DFT results

We ran r²SCAN on Ba2Pt4AgIn3 (space group P-4m2) and found that its plasma energy ħω_p is 4.14 eV, its Fermi-surface rms average of vF is 5.79 ×10⁵ m/s, its λ × ρ0 is 17.7 ×10⁻¹⁶ Ω m², its lowest plasma frequency ωp is 2.85 eV, its largest intraband plasma frequency is 4.65 eV and its ρ × λ (best axis) is 14.3 ×10⁻¹⁶ Ω m².
We ran r²SCAN on Li1 Mg3 Rh2 (space group #227) and found that its density is 4.87 g/cm³, its energy relative to competing phases is 95 meV/atom, its crystal binding energy relative to isolated atoms is 3.26 eV/atom and its N(EF) is 0.31 per eV per atom.
When Fe4 La3 Si4 (space group #217) is calculated with r²SCAN, the largest spin magnetic moment in an atom-centered sphere is 2.39 μB and the stabilization energy of the best altermagnetic state over the best competing magnetic state is -5.2 meV per magnetic atom.
We ran r²SCAN on BaCo6Ga12 (space group R-3m) and found that its average QTAIM atomic volume of Ba is 25.3 Å³, its average QTAIM atomic volume of Co is 14.1 Å³ and its average QTAIM atomic volume of Ga is 15.3 Å³.
When F6 Hf1 K1 Na1 (space group #163) is calculated with r²SCAN, the conduction-band density-of-states effective mass is 0.64 m_0, the conduction band effective density of states Nc at 300 K is 1.3e+19 cm⁻³, the gap to the next-higher conduction band is 0.56 eV, the mdh* is 44 m_0, the VB effective density of states at 300 K is 7.4e+21 cm⁻³ and the energy separation between the two highest valence bands is 0.00 eV.
When BaCaLa2Co (space group P4/mmm) is calculated with r²SCAN, the worst-axis ρ0λ is 36.0 ×10⁻¹⁶ Ω m².
We ran r2SCAN+rVV10 on K3 S2 Se2 Ta1 (space group #42) and found that its conduction-band effective mass is 1.20 m_0.
When As4 Bi6 Na1 O20 (space group #2) is calculated with r²SCAN, the mean Bader charge on sodium atoms is 0.90 e, the mean Bader charge on bismuth atoms is 2.06 e, the mean Bader charge on arsenic atoms is 2.80 e and the mean Bader charge on oxygen atoms is -1.22 e.
When La2SiP (space group Cmcm) is calculated with LDA, the formation energy per atom is -1.1 eV/atom.
When W_Y in non-crystalline Y2O3 (average over sites) is calculated with HSE06 (remark: this method missed its lab check; a learned potential made the glass), the vertical level position in the gap measured from EV, charge change -1 to 0 is 3.25 eV and the vertical transition level (-1 → 0), depth below the conduction band minimum is 1.91 eV.
When Ce1 Cu1 Si1 (space group #194) is calculated with r²SCAN, the ε2^inter(0.5 eV) is 15, the ε2^inter(0.75 eV) is 23, the ε2^inter(1 eV) is 32, the ε2^inter(1.25 eV) is 31, the ε2^inter(1.5 eV) is 22 and the ε2^inter(2 eV) is 16.
We ran r²SCAN on the 119Sn Mössbauer spectrum of Ca1 O4 Rb2 Sn1 (space group #82) and found that its isomer shift at Sn nuclei (CaSnO3 or SnO2 standard) is 0.56 mm/s, its ΔEQ(Sn) is -0.48 mm/s, its electric field gradient Vzz at Sn is 5.82 ×10²¹ V/m² and its ηQ(Sn) is 0.00.
When positive charge carriers (holes) in B1 Na3 O3 (space group #14) is calculated with HSE06 + spin-orbit coupling (remark: The holes are so heavy that they may hop rather than move in bands, which the calculation assumes), the (PF/τ)_max (300 K) is 6.8 ×10¹⁰ W/(m K² s), the (PF/τ)_max (600 K) is 7.7 ×10¹⁰ W/(m K² s) and the (PF/τ)_max (900 K) is 6.8 ×10¹⁰ W/(m K² s).
When Ba19 In9 N9 (space group #12) is calculated with r2SCAN+rVV10, the mean Bader charge on barium atoms is 1.21 e, the mean Bader charge on indium atoms is -0.78 e and the mean Bader charge on nitrogen atoms is -1.78 e.
We ran PBEsol on Cu1 Si2 Y3 Zn3 (space group #189) and found that its V/N is 18 Å³/atom.
We ran rVV10 on BiSbAlS4I (space group Cm) and found that its lowest zone-centre optic mode frequency (negative when imaginary) is 42.52 cm^-1.
We ran WC on Al1 Ga1 Na2 Te4 (space group #121) and found that its B0 is 26 GPa.
We ran r²SCAN on Sn1 Sr1 (space group #63) and found that its bare conduction-electron plasma energy Ep is 2.07 eV, its unscreened plasma energy (minimum over polarisation directions) is 1.60 eV, its energy of the lowest plasmon mode is 11.15 eV, its opaque-surface solar absorptance α_sol is 58 %, its daylight transmission at 10 nm thickness is 26 % and its spectral width of the hyperbolic regime is 0.06 eV.
When O 1s core electrons in Ga1 In7 O12 (space group #15) is calculated with HSE06, the EB measured from E_VBM is 526.50 eV.
We ran r2SCAN+rVV10 on Ag1 Cs1 Mg1 S2 (space group #67) and found that its elastic stiffness constant C44 is 13.0 GPa, its elastic stiffness constant C55 is 11.0 GPa and its elastic stiffness constant C66 is 10.2 GPa.
When Sc5Rh4Pd (space group P4/mmm) is calculated with r²SCAN, the V/N is 17 Å³/atom.
When Lu6UO12 (space group R-3) (temperature: 300) is calculated with Boltzmann equation in the hybrid HSE06, the direction-averaged lattice thermal conductivity κ_lat at 300 K from the HSE06 phonon BTE is 5.33 W m-1 K-1, the lattice contribution to the thermal conductivity at 300 K, minimized over direction (Boltzmann equation, HSE06 hybrid functional) is 4.77 W m-1 K-1, the ratio of largest to smallest principal lattice thermal conductivity at 300 K from the phonon Boltzmann equation at the HSE06 level is 1.35, the mode-averaged relative phonon linewidth ⟨Γ/ω⟩ (HSE06 + BTE, 300 K) is 2.21 % and the coherence fraction κC/κL at 300 K (HSE06, BTE) is 8.98 %.
When Ba2IrS (space group P21/m) is calculated with r2SCAN+rVV10, the 400–700 nm absorption cross section per volume of a sphere in water in the small-particle limit is 13 μm²/μm³ and the 700–1350 nm absorption cross section per volume of a sphere in water in the small-particle limit is 6.0 μm²/μm³.
When Cd1 Pb4 S3 Se2 (space group #139) is calculated with PBEsol, the lowest zone-centre optic mode frequency (negative when imaginary) is -75.69 cm^-1.
We ran r²SCAN on Ge4 Ni3 Ti1 Y2 (space group #115) and found that its reflectivity (450 nm) is 45 %, its reflectivity (550 nm) is 44 %, its reflectivity (633 nm) is 52 % and its reflectivity (650 nm) is 52 %.
When CoPt3 (space group Pm-3m) (+1% uniaxial strain along [001], other dimensions held) is calculated with LDA+SOC, the density of states N(E) averaged over approximately EF ± 0.2 eV is 1.438 states/eV per atom, the largest local spin magnetic moment μ_spin is 1.743 μB and the largest magnitude of the atomic orbital moment μL is 0.057 μB. As measured, unstrained CoPt3 (Cu3Au type, Pm-3m) has an ordered moment of 1.64 μB (for Co, atomically ordered).
We ran r²SCAN on O1 P3 Ti5 (space group #193) and found that its electric field gradient Vzz at P is 4.85 ×10²¹ V/m², its ηQ(P) is 0.34, its electric field gradient Vzz at O is -0.92 ×10²¹ V/m², its ηQ(O) is 0.00, its magnitude of e²qQ/h at the O site is 0.569 MHz and its position of the highest-frequency peak in the oxygen NQR spectrum is 0.171 MHz.
We ran r²SCAN on C2 Ga1 S1 Zr4 (space group #187) and found that its electric field gradient Vzz at Ga is -17.4 ×10²¹ V/m², its ηQ(Ga) is 0.00, its magnitude of e²qQ/h at the Ga site is 72.0 MHz, its position of the highest-frequency peak in the gallium NQR spectrum is 36.0 MHz, its electric field gradient Vzz at C is 0.29 ×10²¹ V/m² and its ηQ(C) is 0.00.
We ran r²SCAN on Co1 Mo5 Ta6 (space group #71) and found that its nearest-neighbour Ta–Mo distance is 2.73 angstrom and its nearest-neighbour Ta–Co distance is 2.76 angstrom.
We ran r²SCAN on MnAu4Al (space group C2/m) and found that its Mn-3d N(EF) per eV per Mn atom is 0.21, its Au-5d N(EF) per eV per Au atom is 0.052 and its Al-3p N(EF) per eV per Al atom is 0.25.
We ran HSE06 on C2H8AgClN2O4 (space group #14) and found that its computed band gap is 5.2 eV.
We ran HSE06 + spin-orbit coupling on positive charge carriers (holes) in B1 C4 Cu1 N4 (space group #215) (remark: The holes are so heavy that they may hop rather than move in bands, which the calculation assumes) and found that its S at carrier concentration 1e+18 cm⁻³ and T = 900 K is 889 μV/K, its S at carrier concentration 1e+19 cm⁻³ and T = 900 K is 690 μV/K, its S at carrier concentration 1e+20 cm⁻³ and T = 900 K is 492 μV/K and its S at carrier concentration 1e+21 cm⁻³ and T = 900 K is 293 μV/K.